Q: What does r2SCAN give for AuTiZn (P63/mmc, no. 194)?
A: The average QTAIM atomic volume of Ti is 11.1 Å3, the average QTAIM atomic volume of Au is 23.2 Å3 and the average QTAIM atomic volume of Zn is 13.2 Å3.